First-principles data

DFT-r2SCAN run on Al3O4F (space group Cc) finished: conduction-band effective mass = 0.42 m₀
DFT-r2SCAN run on Sr2YNi2AlO7 (space group Ima2) finished: average spin moment per Ni atom including induced moments = 1.87 μB
r2SCAN+DMFT at 600 K with a fixed double counting, paramagnetic run on ZrNbCu (space group P4/nmm) finished: DMFT gap in the paramagnetic phase = 0.0 eV, m*/m_band (DMFT) = 1.03, linear specific-heat coefficient γ (DMFT, per f.u.) = 6.1 mJ/(mol K²), DMFT instantaneous local magnetic moment = 1.72 μB, DMFT local moment m_loc on long timescales = 0.10 μB
DFT (LDA) run on Ga2SiSe (space group I-42d), under +3% shear between [100] and [001] finished: computed band gap E_g = 0.73 eV
DFT-PBEsol run on CaPt3CuB (space group P6/mmm), on the lattice of CaNi3CuB finished: average nearest-neighbor distance ⟨d_NN⟩ = 2.261 Å, ⟨d⟩ from the Pt site to its 2 NNs = 2.066 Å
DFT-r2SCAN run on Mg2Rh5AgB2 (space group P4/mbm) finished: N_4d(E_F) of Rh in states/(eV·Rh atom) = 0.55, N_4d(E_F) of Ag in states/(eV·Ag atom) = 0.15, N_2p(E_F) of B in states/(eV·B atom) = 0.13
DFT-r2SCAN run on CsK4CuO2Se (space group P4/mmm), +0.75% uniaxial strain parallel to [001] finished: lowest ω_opt(Γ) (< 0 if imaginary) = 51.56 1/cm, orientationally averaged electronic relative permittivity ε_r,∞ = 3.192, polarization-averaged long-wavelength refractive index = 1.787
DFT-r2SCAN run on Sr5ZnIn2 (space group Pbam) finished: shear modulus G = 17.0 GPa, Young's modulus = 40.9 GPa, ν = 0.20, calculated density = 4.19 g/cm3, bulk modulus −V(∂P/∂V) = 22.8 GPa, universal anisotropy factor A_U = 0.09